Q: What does r²SCAN+rVV10 give for Fr$_2$LiIrC$_6$N$_6$ (Fm$\bar{3}$m)?
A: The total magnetic moment is 0.00 μB/formula unit.

Q: What does r2SCAN meta-GGA give for CrW$_3$ZrN$_5$ (R3m) (remark: another spin order may be lower)?
A: The net moment is 2.91 μB/formula unit.

Task: estimate the r²SCANh result for Cs2AgF4 (Cmce).
Answer: magnetic moment 1.00 μB per formula unit

Task: estimate the HSE06+D3 result for MnGeSb$_2$ (I$\bar{4}$2d) (remark: the magnetic order is undecided).
Answer: magnetic moment 0.00 μB/formula unit

Task: estimate the r²SCAN+rVV10 result for Mg$_4$Te$_3$Se (P$\bar{4}$m2).
Answer: total spin moment per formula unit 0.00 μB

Q: What does r2SCAN meta-GGA give for Al$_7$Mg (Fm$\bar{3}$m)?
A: The net moment per formula unit is 0.00 μB.

Q: What does PBE+U give for Co$_2$LaCaO$_6$ (Fm$\bar{3}$m) (remark: another spin order may be lower)?
A: The net moment is 3.98 μB per formula unit.

Q: What does r²SCAN+D3(BJ) give for TiBr$_2$Cl (Ama2)?
A: The net magnetic moment is 0.16 μB per formula unit.

Q: What does r²SCAN+rVV10 give for TlCl (Pm-3m)?
A: The net magnetic moment per formula unit is 0.00 μB.

Task: estimate the r2SCAN meta-GGA result for Ti3MnNi2Ga3 (P-62m).
Answer: net moment 0.69 μB per formula unit

Task: estimate the r²SCAN+rVV10 result for AlGa$_3$Sr$_3$ (C2/m).
Answer: magnetic moment 0.00 μB/formula unit

Q: What does DFT (PBEsol) give for SrCaRu2O6 (I-42m) (remark: another spin order may be lower)?
A: The magnetic moment per formula unit is 3.21 μB.